Simulation summary

Calculations on Cl3 Cr3 I4 Se1 (P3m1) with r²SCAN+U+rVV10 yield a shortest Cr–Cl distance of 2.39 Å, a shortest Cr–Se distance of 2.49 Å and a shortest Cr–I distance of 2.73 Å.
Calculations on Au1 Nb4 (I4/m) with DFT-HSE06 yield a calculated bandgap energy of 0.00 eV.